Simulation summary

We ran r²SCAN+rVV10 with HSE06 band edges on the Mg3NF3(100) [Pm-3m]/PbS(100) [Fm-3m] interface and found that its valence offset (film less substrate) is -1.01 eV and its conduction offset (film less substrate) is 4.03 eV.

We ran rVV10 on HfZrTi2Ni2Ru2 in P-4m2 and found that its density of states within about 0.2 eV of the Fermi level is 0.977 states/eV per atom.

When Gd3Ta2N6 in I4/mmm is calculated with DFT (r2SCAN), the formation energy is -1.57 eV/atom.

We ran r²SCAN+rVV10 shifted to the HSE06 gap on C8H12Cl4N4S2Zn in P-1 and found that its refractive index at long wavelengths is 1.78, its electronic permittivity is 3.18, its refractive index at 589 nm is 1.82, its birefringence at long wavelengths is 0.182, its birefringence at 589 nm is 0.201 and its Abbe number is 26.

We ran DFT (r2SCAN) on Ba4Pt3O9 in P1 and found that its formation energy is -1.93 eV/atom.

We ran G0W0+BSE on pyrophyllite dehydroxylate (Al2Si4O11) (+0.75% (001) biaxial strain) and found that its binding energy of the lowest direct exciton is 1.145 eV, its energy of the lowest bright exciton is 6.032 eV and its refractive index at 589 nm with excitons is 1.581.

We ran DFT (r2SCAN) on KSbO3-type Bi3Ru3O11 and found that its rms displacement along one axis at 0 K (Bi) is 0.036 Å, its rms displacement along one axis at 0 K (Ru) is 0.030 Å and its rms displacement along one axis at 0 K (O) is 0.055 Å.

When Sr2Cu3O5 in Cmmm is calculated with r²SCAN+rVV10, the formation energy is -1.72 eV/atom.

We ran r²SCAN+rVV10 on As2Te3(001) [C2/m]/TbAsO4(100) [I4_1/amd] and found that its work of separation is 0.31 J/m², its shortest distance across is 2.82 Å and its interface dipole is -0.22 eV.

We ran r²SCAN + spin-orbit coupling on p-type carriers in AgMoO3F in P2_1/m and found that its highest power factor over relaxation time (300 K) is 32 ×10¹⁰ W/(m K² s), its highest power factor over relaxation time (600 K) is 46 ×10¹⁰ W/(m K² s) and its highest power factor over relaxation time (900 K) is 44 ×10¹⁰ W/(m K² s).

We ran PET-MAD-S 1.6 (machine-learned potential) on InBN2 in P-4m2 (remark: without LO-TO splitting) and found that its highest zone-center phonon is 905 cm-1.

When ordered Sn0.125Si0.875C in P-4m2 is calculated with DFT (r2SCAN), the volume is 11.0 Å³/atom.

We ran DFT (r2SCAN) on Cr2Pu5S12 in C2/m and found that its hole mass (at 7° from a) is 8.0 m_e, its hole mass (along b) is 22 m_e and its hole mass (at 7° from the normal to the ab plane) is 38 m_e.

We ran r²SCAN+U on Ca2W3O8 in Cm and found that its electron effective mass is 4.80 m_e.

We ran r²SCAN and HSE06 on PtInF6 in P-1 and found that its static dielectric constant is 5.8.

When RhAgP2O8 in C2/m (+3% (001) biaxial strain) is calculated with PBEsol+SOC, the density of states within about 0.4 eV of the Fermi level is 0.530 states/eV per atom and the largest spin moment on one atom is 0.039 μB.